crystal; symmetry; method; unit cell volume (Z = 2) [Å³]; volume per atom [Å³]
monoclinic In₆Te₃Se₂S; Cm, No. 8; PBE+D3(BJ); 761.3; 31.72